DFT results

Within r²SCAN+rVV10, Pb(111) on NbC(001) (rock salt structure) is found to have a work of separation of 1.02 J/m², a work of adhesion (at most twice the metal's surface energy) of 0.931 J/m², a contact angle of 0 degrees and a spacing of 2.74 Å.
A neutral C interstitial defect in ZrBi in #129 (32-atom host supercell, Zr-rich regime) was studied in optB88-vdW (remark: doubtful: it includes the strain energy of another functional's geometry), where its defect formation energy equals 1.02 eV.
Within r²SCAN+rVV10, cubic MgTe2(110) covered by monoclinic As2S3(010) is found to have a work of separation of 0.29 J/m², a shortest distance across of 3.00 Å and an interface dipole of -0.02 eV.
BeSiO3 in #9 was studied in r²SCAN, where its net moment equals 0.00 μB/atom.
SnGeF6 in Fm-3m was studied in r²SCAN, where its elastic constant (C11) equals 131 GPa, its elastic constant (C12) equals 22.0 GPa and its elastic constant (C44) equals 4.2 GPa.
Na2MnSiO4 in #7 (for T = 300 K) was studied in r²SCAN+U, where its cubic forces at classical thermal displacements percent of harmonic equals 17, its four phonon percent of heat carrying phonons scattering equals 12 and its tunnelling percent of conductivity equals 8.
Sc6Ga2Al in #71 was studied in r²SCAN (remark: metallic, and in good metals electrons carry most of the heat), where its bulk over shear modulus equals 1.45, its longitudinal sound speed equals 6.14 km/s, its transverse sound speed equals 3.68 km/s, its mean sound speed equals 4.07 km/s, its Debye temperature equals 435 K and its minimum lattice thermal conductivity equals 0.97 W/(m K).
Cs2VMnF6 in #225 (in the unit cell of Rb2VMnF6) was studied in SevenNet-0 (machine-learned potential), where its lowest optical phonon at the zone centre (negative if imaginary) equals 83.34 cm⁻¹.